Task: estimate the r2SCAN, from the optical spectrum result for BaMg2CoH8 [Pmmm, No. 47] (wavelength: 633, thickness: 10).
Answer: plasma energy of the free electrons 3.32 eV

Task: estimate the r2SCAN, from the optical spectrum result for Heusler Pd2TiSn [Fm-3m, No. 225].
Answer: plasma energy of the free electrons 3.75 eV

Task: estimate the r2SCAN, from the optical spectrum result for Li4AgH3 [R-3m, No. 166].
Answer: plasma energy of the free electrons 4.28 eV

Task: estimate the r2SCAN, from the optical spectrum result for Ca2Po5Te [P4/mmm].
Answer: plasma energy of the free electrons 7.11 eV

Task: estimate the r2SCAN+rVV10, from the optical spectrum result for ScCuP2 [P4/nmm, No. 129].
Answer: plasma energy of the free electrons 5.13 eV

Task: estimate the PBEsol, from the optical spectrum result for CaIr2Si2 [I4/mmm, No. 139] (wavelength: 800, thickness: 10).
Answer: plasma energy of the free electrons 4.50 eV

Q: What does r2SCAN, from the optical spectrum give for Sn5Sb4Te3 [P3m1, No. 156] (wavelength: 633, thickness: 10)?
A: The plasma energy of the free electrons is 4.26 eV.

Q: What does r2SCAN+rVV10, from the optical spectrum give for In4Sn [R-3m, No. 166]?
A: The plasma energy of the free electrons is 8.95 eV.

Q: What does r2SCAN, from the optical spectrum give for ScPtAl [Pnma]?
A: The plasma energy of the free electrons is 3.71 eV.

Task: estimate the r2SCAN, from the optical spectrum result for CaHg5Zn2 [Immm, No. 71].
Answer: plasma energy of the free electrons 5.80 eV

Task: estimate the r2SCAN, from the optical spectrum result for CaZrPt [F-43m, No. 216].
Answer: plasma energy of the free electrons 4.17 eV

Q: What does r2SCAN, from the optical spectrum give for NaAuSn [Pnma, No. 62]?
A: The plasma energy of the free electrons is 4.03 eV.